At the PBE level, monoclinic BaNi2As2 in C2/m shows a unit-cell volume (10 atoms) of 204.7 Å³.

According to HISS, La4PSbBi2 in P2/m has a cell volume V of 270.6 Å³ and a number of formula units Z of 1.

At the LDA level, orthorhombic PtAg3 in Cmmm shows a unit cell volume of 124.5 Å³ and a number of atoms in the cell of 8.

At the PBE level, tetragonal La5Pt3 in I4/mcm shows a unit cell volume of 895.0 Å³ and a number of formula units Z of 4.

At the r2SCAN level, tetragonal SrCu4Au8 in I4/mmm shows a unit cell volume (Z = 2) of 442.3 Å³.

At the PBEsol level, trigonal RbHgScF6 in P312 shows a cell volume V (9 atoms) of 172.6 Å³.

At the MACE-MPA-0+D3(BJ) (machine-learned potential) level, Ga3AlO6 in R3 shows a unit cell volume (hexagonal axes, 30 atoms) of 284.1 Å³.

At the PET-OMAD-S (machine-learned potential) level, orthorhombic Hf4N in Cmmm shows a unit-cell volume of 180.1 Å³, a number of formula units Z of 2 and a volume per atom of 18.01 Å³.

According to PBE, orthorhombic TiTaSi4 in Amm2 has a cell volume of 176.7 Å³ and a number of formula units Z of 2.

According to HSE06, Co2FePd5 in I4/mmm has a unit-cell volume (Z = 2) of 229.9 Å³.

At the MS0 level, cubic InPd2Cu in Fm-3m shows a volume of the conventional unit cell (Z = 4) of 240.2 Å³.

According to PET-OMat-S (machine-learned potential), SnSiC in Imm2 has a unit cell volume (Z = 4) of 209.8 Å³.

According to PBEsol, half-Heusler LuNiSb in F-43m has a volume of the conventional unit cell of 236.5 Å³ and a number of formula units Z of 4.

According to PBE, tetragonal CePt2Al2 in P4/nmm has a unit cell volume of 191.1 Å³ and a number of atoms in the cell of 10.

According to r2SCAN+SOC, ZrPSe in Immm has a unit cell volume (12 atoms) of 232.6 Å³.

At the PET-OMat-S (machine-learned potential) level, tetragonal Bi2N in I41/amd shows a unit cell volume of 261.9 Å³ and a number of formula units Z of 4.

According to r2SCAN+rVV10, orthorhombic Zr2Hg3In3 in Pmmm has a unit cell volume of 169.4 Å³, a number of atoms in the cell of 8 and a volume per atom of 21.18 Å³.

At the r2SCAN level, monoclinic BaV3NS4 in C2/m shows a cell volume (18 atoms) of 341.8 Å³.

According to PBEsol, orthorhombic SnSi3 in Fmm2 has a cell volume of 392.1 Å³ and a number of formula units Z of 4.

At the r2SCAN+D3(BJ)-ATM level, coronene (C24H12) shows a cell volume of 689.7 Å³ and a number of atoms in the cell of 72.

At the MACE-MPA-0 (machine-learned potential) level, tetragonal TaSiC2 in P-4m2 shows a volume of the unit cell of 48.44 Å³ and a number of atoms in the cell of 4.

At the PBE level, cubic SnSe2 in Pa-3 shows a volume of the unit cell (12 atoms) of 312.3 Å³.

According to r2SCAN, ZrSc5VTe2 in Amm2 has a cell volume V (Z = 2) of 408.2 Å³.

At the PET-OMat-S (machine-learned potential) level, hexagonal La3CoAl3Si2 in P-62m shows a conventional cell volume (Z = 1) of 192.9 Å³ and a volume per atom of 21.43 Å³.

According to r2SCAN, CdHg5S4Te2 in P3m1 has a unit cell volume of 346.8 Å³, a number of formula units Z of 1 and a volume per atom of 28.90 Å³.

According to vdW-DF, trigonal In3GaP2As2 in P3m1 has a unit cell volume of 227.0 Å³, a number of formula units Z of 1 and a volume per atom of 28.37 Å³.

At the PBEsol level, hexagonal ScAl2 in P6/mmm shows a unit cell volume of 53.79 Å³, a number of atoms in the cell of 3 and a volume per atom of 17.93 Å³.

According to r2SCAN+rVV10, triclinic C10H10CoF6O5 in P-1 has a conventional cell volume of 647.7 Å³ and a number of formula units Z of 2.

According to SevenNet-0 (machine-learned potential), tetragonal ordered Hf0.5Ti0.5O2 in P-421m has a cell volume of 140.5 Å³ and a number of atoms in the cell of 12.

At the PET-OMat-S (machine-learned potential) level, LaYRe2CSi2 in Cm shows a unit-cell volume of 254.5 Å³ and a number of atoms in the cell of 14.

According to PBE+D3(BJ), rhombohedral Al2SeTe2 in R-3m has a conventional cell volume (hexagonal axes) of 369.5 Å³ and a number of formula units Z of 3.

At the PBE level, cubic perovskite BaRuO3 in Pm-3m (remark: doubtful) shows a volume of the unit cell (5 atoms) of 67.57 Å³ and a volume per atom of 13.51 Å³.